First-principles data

monoclinic InNaRb2I4 [No. 10]; DFT (LDA); unit cell volume 316.8 Å³; number of formula units Z 1
W2N [P63/mmc]; TM; unit cell volume 72.85 Å³; number of formula units Z 2
orthorhombic Zn4HgSe4Te [No. 44]; DFT-PBEsol; unit cell volume 492.8 Å³; number of atoms in the cell 20
orthorhombic germanium [No. 63]; Tersoff (force field); unit cell volume 600.9 Å³; number of atoms in the cell 24
rhombohedral ordered In0.5Al0.5Sb [No. 160]; RPBE; unit cell volume (hexagonal axes) 410.7 Å³; number of atoms in the cell 12; volume per atom 34.22 Å³
rhombohedral AlZn2Ca4 [No. 166]; DFT-PBEsol; unit cell volume (hexagonal axes, Z = 3) 566.0 Å³
orthorhombic InHf3 [No. 69]; PET-OMAD-S (machine-learned potential); unit cell volume (16 atoms) 338.4 Å³
orthorhombic WMn2ZnN4 [No. 31]; DFT-HSE06; unit cell volume 205.1 Å³; number of atoms in the cell 16
Rh5Zn4Al [P4/mmm]; DFT-r2SCAN; unit cell volume (Z = 1) 132.6 Å³
rhombohedral C3H12GaN [No. 160]; SevenNet-0+D3(BJ) (machine-learned potential); unit cell volume (hexagonal axes) 467.2 Å³; number of atoms in the cell 51
tetragonal lead tetroxide; DFT-PBE; unit cell volume 555.5 Å³; number of formula units Z 4
tetragonal copper indium oxide [No. 99]; MACE-MPA-0 (machine-learned potential); unit cell volume 53.76 Å³; number of formula units Z 1
rhombohedral ZnCuPdLa [No. 160]; DFT-r2SCAN; unit cell volume (hexagonal axes) 240.5 Å³; number of formula units Z 3; volume per atom 20.04 Å³
rhombohedral Co3ZrB2 [No. 166]; DFT-PBE; unit cell volume (hexagonal axes) 553.0 Å³; number of atoms in the cell 54
hexagonal Cu2BaSi [No. 194]; DFT-r2SCAN; unit cell volume (8 atoms) 169.9 Å³
tetragonal PtCoSi4 [No. 123]; optB88-vdW; unit cell volume 89.49 Å³; number of formula units Z 1
monoclinic Fe3Ni3Se5S3 [No. 6]; DFT-r2SCAN; unit cell volume 243.6 Å³; number of formula units Z 1
β-lithium orthovanadate; SevenNet-0 (machine-learned potential); unit cell volume (Z = 2) 177.9 Å³; volume per atom 11.12 Å³
Cu2CoO2 [Cccm]; r2SCAN+U; unit cell volume (Z = 4) 329.8 Å³
Hf3ZrO8 [P-4m2]; PET-MAD-S 1.6 (machine-learned potential); unit cell volume 133.8 Å³; number of atoms in the cell 12
orthorhombic Zr4N [No. 64]; DFT-r2SCAN; unit cell volume 390.6 Å³; number of atoms in the cell 20
tetragonal In2AuAg2Co [No. 115]; DFT-PBEsol; unit cell volume (6 atoms) 107.9 Å³
monoclinic AlGaZn2 [No. 12]; DFT-r2SCAN; unit cell volume 123.8 Å³; number of formula units Z 2; volume per atom 15.48 Å³
triclinic C8H9CoNO6 [No. 2]; r2SCAN+rVV10; unit cell volume (50 atoms) 453.0 Å³; volume per atom 9.060 Å³